- Ni4HgSb (C2/m): r2SCAN wavenumber of the lowest-lying optical phonon at the Brillouin zone centre (negative if imaginary) -49.19 1/cm
- ordered ZnS0.5Te0.5 (R3m), +5.4% shear deformation between [0001] and [1-100]: PBEsol wavenumber of the lowest-lying optical phonon at the Brillouin zone centre (negative if imaginary) 33.50 1/cm
- 6H-zinc sulfide (P6_3mc): r2SCAN wavenumber of the lowest-lying optical phonon at the Brillouin zone centre (negative if imaginary) 43.12 1/cm, one-third of the trace of the high-frequency dielectric tensor 5.419, long-wavelength refractive index n_∞ averaged over polarisation directions 2.328, optical birefringence (extraordinary minus ordinary) 0.008; vs observed: ZnS (phase not stated): electronic permittivity = 5.17, refractive index = 2.36 (optical region); ZnS (wurtzite, P63mc): size of the birefringence = 0.004 (single crystal, at 1400 nm)
- yttrium niobate (P2_1/c): SevenNet-0 (machine-learned potential) wavenumber of the lowest-lying optical phonon at the Brillouin zone centre (negative if imaginary) -153.0 1/cm
- HfPdCuSn2 (I-4m2): HSE06 wavenumber of the lowest-lying optical phonon at the Brillouin zone centre (negative if imaginary) 56.68 1/cm
- MgCdO2 (R3m): PET-MAD-S 1.6 (machine-learned potential) wavenumber of the lowest-lying optical phonon at the Brillouin zone centre (negative if imaginary) 88.39 1/cm, average lattice thermal conductivity at 300 K 26.59 W/(m·K), κ_lat ⊥ c at 300 K 31.68 W/(m·K), c-axis κ_lat at 300 K 16.42 W/(m·K), lattice thermal conductivity (κ_xx + κ_yy + κ_zz)/3 at 300 K with one isotope per element 28.60 W/(m·K)
- In2AlGaSe4 (P1): PBEsol wavenumber of the lowest-lying optical phonon at the Brillouin zone centre (negative if imaginary) 10.84 1/cm
- Ti2MoNi (P4/mmm): PBEsol wavenumber of the lowest-lying optical phonon at the Brillouin zone centre (negative if imaginary) 113.9 1/cm
- Hf2NbC2 (R-3m): PBEsol wavenumber of the lowest-lying optical phonon at the Brillouin zone centre (negative if imaginary) 89.20 1/cm
- V5Al (Cmmm): PET-MAD-S 1.6 (machine-learned potential) wavenumber of the lowest-lying optical phonon at the Brillouin zone centre (negative if imaginary) 145.1 1/cm
- Zr2Ti2Si3 (C2/m): PET-OMat-S (machine-learned potential) wavenumber of the lowest-lying optical phonon at the Brillouin zone centre (negative if imaginary) 123.1 1/cm
- Bi2Se2IBr (Pm): HSE06+D3 wavenumber of the lowest-lying optical phonon at the Brillouin zone centre (negative if imaginary) 38.93 1/cm
- Zr5Co (P4/mmm), +3% shear deformation between [100] and [001]: PBEsol wavenumber of the lowest-lying optical phonon at the Brillouin zone centre (negative if imaginary) 59.71 1/cm
- BiInS3 (P2_1/m): r2SCAN wavenumber of the lowest-lying optical phonon at the Brillouin zone centre (negative if imaginary) 40.60 1/cm, one-third of the trace of the high-frequency dielectric tensor 8.612, long-wavelength refractive index n_∞ averaged over polarisation directions 2.935
- AgAlSiSe4 (I-4), -1% strain applied along the [001] axis: PBEsol wavenumber of the lowest-lying optical phonon at the Brillouin zone centre (negative if imaginary) 51.04 1/cm, one-third of the trace of the high-frequency dielectric tensor 7.588, long-wavelength refractive index n_∞ averaged over polarisation directions 2.755, optical birefringence (extraordinary minus ordinary) -0.050
- TaPd (P4/nmm), -0.8% uniaxial strain along [100]: SevenNet-0 (machine-learned potential) wavenumber of the lowest-lying optical phonon at the Brillouin zone centre (negative if imaginary) 85.79 1/cm
- 1T-titanium disulfide (P-3m1), +1% strain applied along the [11-20] axis: HSE06+D3(BJ) wavenumber of the lowest-lying optical phonon at the Brillouin zone centre (negative if imaginary) 149.2 1/cm
- BaSrW2O8 (I-4m2): N12 wavenumber of the lowest-lying optical phonon at the Brillouin zone centre (negative if imaginary) 57.18 1/cm
- PoCl (C2/m), biaxial ε_∥ = +1.5%, (001) plane: HSE06+D3(BJ) wavenumber of the lowest-lying optical phonon at the Brillouin zone centre (negative if imaginary) 33.65 1/cm
- Ta2MoGa (P4/mmm): PBEsol wavenumber of the lowest-lying optical phonon at the Brillouin zone centre (negative if imaginary) 109.4 1/cm, basal-plane ρ_e-ph at 300 K 24.26 micro-ohm cm, ρ_c (phonon-limited, 300 K) 36.78 micro-ohm cm, electron-phonon coupling constant λ 0.512, electron mean free path at 300 K 4.393 nm
- AlTiZnGa (Pmmm): PBEsol wavenumber of the lowest-lying optical phonon at the Brillouin zone centre (negative if imaginary) 158.0 1/cm, electron-phonon coupling constant λ 0.153, electron mean free path at 300 K 20.77 nm
- MoPt2-type CrNi2: r2SCAN wavenumber of the lowest-lying optical phonon at the Brillouin zone centre (negative if imaginary) 183.5 1/cm
- Ag2UO4 (I4/mmm): MACE-MPA-0 (machine-learned potential) wavenumber of the lowest-lying optical phonon at the Brillouin zone centre (negative if imaginary) -52.30 1/cm
- Mo2Cu3Ni (P-6m2): r2SCAN wavenumber of the lowest-lying optical phonon at the Brillouin zone centre (negative if imaginary) 58.11 1/cm